Calculations on Zn2GeSe4 [I-4] with HSE06 yield a total magnetic moment per formula unit of 0.00 Bohr magnetons. With r²SCAN, we obtain for Ni7CuGe2Si2 [P-62m] a net moment of 0.00 μB/formula unit. With r²SCAN, we obtain for Cs2GdAlO4 [I-4] (remark: the magnetic order is undecided) a total magnetic moment per formula unit of 7.00 μB. With r²SCAN+rVV10, we obtain for MgAlAsTe [P3m1] a net moment of 0.00 μB/formula unit. With r²SCAN, we obtain for Hf4MnFe3 [P4/mmm] a total spin moment per formula unit of 0.40 μB. Calculations on Zr2Ni2As3 [C2/m] with r²SCAN yield a net magnetic moment of 0.00 μB/formula unit. Calculations on CsTi2Cl7 [P2/c] with PBE yield a total magnetic moment per formula unit of 0.00 μB. Calculations on KB2F7 [P1] with r²SCAN+rVV10 yield a net moment per formula unit of 0.00 μB. With PBE, we obtain for CsLiWO4 [P63] a total magnetic moment per formula unit of 0.00 μB. Calculations on VAl4 [Cm] with r²SCAN yield a net magnetic moment of 0.00 μB/formula unit. Calculations on La2NiTiO6 [Fm-3m] with r²SCAN (remark: not the ground state) yield a total magnetic moment per formula unit of 2.0 μB. Calculations on Co3Pd2Ni2 [R3m] with LDA (remark: another spin order may be lower) yield a total magnetic moment per formula unit of 6.98 Bohr magnetons. Calculations on Ru2FeNi [C2/m] with PBEsol (remark: another spin order may be lower) yield a net magnetic moment of 2.07 μB/formula unit. Calculations on Ti2AgAl3 [R-3m] with r²SCAN yield a magnetic moment of 1.9 μB per formula unit. Calculations on Ca4Al2Sb2Te3 [R-3m] with r²SCAN+rVV10 yield a magnetic moment per formula unit of 0.00 μB. Calculations on Fe2Co2N [P4/mmm] with LAK yield a total spin moment of 9.09 μB/formula unit. Calculations on CaMnP2 [I-42d] with PBE yield a total spin moment of 3.01 μB per formula unit. Calculations on Ca2Os2O7 [Fd-3m] with r²SCAN yield a magnetic moment of 0.00 μB/formula unit. Calculations on TiW3Fe4 [Im-3m] with r²SCAN yield a total magnetic moment of 6.23 μB per formula unit. With PBE, we obtain for PdGaO2 [R-3m] a total magnetic moment of 0.00 μB per formula unit. Calculations on Cs2SrGeO4 [P21/m] with r²SCAN yield a magnetic moment of 0.00 μB per formula unit. Calculations on YFeB14 [Imma] with r²SCAN yield a total magnetic moment per formula unit of 0.00 Bohr magnetons. With r²SCAN, we obtain for Li2O2 [P-6m2] a total magnetic moment per formula unit of 0.00 μB. With r²SCAN, we obtain for Na3Li2Cu5O6F2 [P21/m] (remark: the magnetic order is undecided) a magnetic moment per formula unit of 0.00 μB. Calculations on wadeite-type K2Si4O9 with HSE06 yield a M_tot of 0.00 μB per formula unit. With MS2, we obtain for MnGeN2 [R-3m] (remark: not the ground state) a total spin moment per formula unit of 0.00 μB. With r²SCAN, we obtain for Cu3FeS4 [I-42m] a magnetic moment per formula unit of 3.03 μB. With r²SCAN+rVV10, we obtain for RbAlTe2 [I4/mcm] a total magnetic moment of 0.00 μB per formula unit. Calculations on Zr4C3O2 [R-3m] with r²SCAN yield a net moment per formula unit of 0.00 μB. Calculations on Fe2BeGe2 [Pnma] with r²SCAN yield a total magnetic moment per formula unit of 0.00 μB. Calculations on CoAlF5 [Immm] with PBEsol (remark: other calculations of this phase find no net moment) yield a total magnetic moment of 3.00 μB/formula unit. Calculations on Ba4P2Te [R-3m] with r²SCAN+rVV10 yield a total magnetic moment of 0.00 μB/formula unit.